When Zr$_5$W [No. 8] is calculated with DFT-r2SCAN, the density of states at the Fermi level with spin-orbit coupling is 1.16 per eV per atom and the atomization energy per atom with SOC is 5.82 eV/atom.